First-principles data

| Crystal | Symmetry | Functional | Cell volume V (hexagonal axes) [Å³] | Number of atoms in the cell |
|---|---|---|---|---|
| Ti4MoN5 | R-3m | PBEsol | 282.1 | 30 |